Calculations on interstitial O in alpha-Sr3(PO4)2 in R-3m (in the growth that favours it most) with r²SCAN with HSE06 band edges (remark: further charges may be stable) yield a formation energy E_f of the defect with charge +2 for a Fermi level at the top of the valence band of 1.67 eV, a formation energy E_f of the defect with charge +1 for a Fermi level at the top of the valence band of 1.97 eV, a formation energy E_f of the defect with charge 0 for a Fermi level at the top of the valence band of 3.29 eV, a formation energy E_f of the defect with charge -1 for a Fermi level at the top of the valence band of 6.74 eV and a formation energy E_f of the defect with charge -2 for a Fermi level at the top of the valence band of 10.09 eV.
With r²SCAN+rVV10 with HSE06 band edges, we obtain for oxygen substituting for tellurium in InGa₂Te₃ in C2/m (4i, frac. coords. 0.47 0 0.68, growth conditions minimizing the defect's E_form) (remark: further charges may be stable) a formation energy E_f of the defect with charge 0 for a Fermi level at the top of the valence band of 1.38 eV, a formation energy E_f of the defect with charge -1 for a Fermi level at the top of the valence band of 2.79 eV and a formation energy E_f of the defect with charge -2 for a Fermi level at the top of the valence band of 4.17 eV.
With r²SCAN with HSE06 band edges, we obtain for interstitial H in hexagonal Y2O2S in P-3m1 (in the growth that favours it most) (remark: further charges may be stable) a formation energy E_f of the defect with charge +1 for a Fermi level at the top of the valence band of -0.44 eV and a formation energy E_f of the defect with charge -1 for a Fermi level at the top of the valence band of 3.98 eV.
With r²SCAN with HSE06 band edges, we obtain for potassium substituting for barium in BaSi₂O₂N₂ in Pbcn (under the most favorable growth conditions for the defect) (remark: further charges may be stable) a formation energy E_f of the defect with charge 0 for a Fermi level at the top of the valence band of 2.04 eV and a formation energy E_f of the defect with charge -1 for a Fermi level at the top of the valence band of 2.82 eV.